DFT results

Crystal, Symmetry, Method, "ω_upper/ω_lower of the lowest phonon gap (MLIP, 1 if none)", MLIP zero-point energy E_ZPE [meV per atom], Vibrational entropy at 298 K by a learned potential [J/(mol K)]
cubic CaLiP, "F-43m, No. 216", "a learned potential, harmonic, on a structure that the potential relaxed and DFT didn't", 1.08, 43.1, 77.7